Co8MnS8 [No. 225]
functional: r2SCAN
shortest Co–S bond length: 2.15 Å
shortest Mn–S bond length: 2.48 Å